Zr8O2N (space group P-3m1) / r²SCAN / unit cell volume (11 atoms): 204.2 Å³
GeSi3C3Sn (space group P3m1) / PET-OMat-S (machine-learned potential) / cell volume V (Z = 1): 113.7 Å³
InGaAlP3 (space group Cm) / GGA-PBEsol / cell volume V: 262.0 Å³ / number of atoms in the cell: 12
CdHg4Zn3Te8 (space group P3m1) / DFT-LDA / unit cell volume: 502.4 Å³ / number of atoms in the cell: 16
BaTiF6 (space group R-3m) / PET-OMat-S (machine-learned potential) / cell volume V (hexagonal axes, Z = 3): 361.2 Å³
LuRh2As2 (space group I4/mmm) / r²SCAN / cell volume: 171.5 Å³ / number of atoms in the cell: 10 / volume per atom: 17.15 Å³
TiMo3S6Te2 (space group P3m1) / r²SCAN+D3(BJ) / unit cell volume: 237.0 Å³ / number of formula units Z: 1 / volume per atom: 19.75 Å³
Pt3GeSi2 (space group C222) / r²SCAN (remark: doubtful) / unit-cell volume (12 atoms): 192.2 Å³
Pb2TiNbO6 (space group P4/mmm) / SevenNet-0 (machine-learned potential) / volume of the unit cell (10 atoms): 132.7 Å³ / volume per atom: 13.27 Å³
HgCd2Sn2Te5 (space group Imm2) / HISS / cell volume V (Z = 2): 586.0 Å³
Ti2TaVGe2 (space group Immm) / r²SCAN / unit cell volume: 190.6 Å³ / number of atoms in the cell: 12
NaLi5CdBr8 (space group Immm) / GGA-PBEsol / unit cell volume: 678.1 Å³ / number of formula units Z: 2
Rb2CaZn2Se4 (space group C2/m) / GGA-PBEsol / cell volume: 489.4 Å³ / number of formula units Z: 2
VO2 (space group Pnma) / GGA-PBEsol / volume of the conventional unit cell (Z = 4): 186.7 Å³ / volume per atom: 15.56 Å³
Ta2W2Mo (space group R-3m) / GGA-PBEsol / unit cell volume (hexagonal axes, Z = 3): 243.8 Å³ / volume per atom: 16.25 Å³
lead diselenide (space group I4/mcm) / r²SCAN / conventional cell volume (12 atoms): 327.4 Å³